{"compound": "Sc₂HfRh₃Si₃", "space_group": "No. 38", "method": "DFT-r2SCAN", "elastic constant (C44) [GPa]": 95.8, "elastic constant (C55) [GPa]": 105, "elastic constant (C66) [GPa]": 109}